Simulation summary

crystal; space group; method; energy separation between the two highest valence bands [eV]
PaScPb2O6; No. 12; r2SCAN; 0.64
NaHS4; No. 2; r2SCAN+rVV10; 0.49
SrI2O6; No. 2; r2SCAN; 0.02
NH4HPO3F; No. 2; r2SCAN+rVV10; 0.03